Computed values

| compound | symmetry | method | result |
|---|---|---|---|
| Pb₂ZrBaSe₇ | Imma, orthorhombic | GGA-PBEsol | cell volume (44 atoms) 1336 Å³ |
| NbCrF₆ | P4/mmm, tetragonal | r2SCAN+U | unit cell volume (8 atoms) 127.6 Å³ |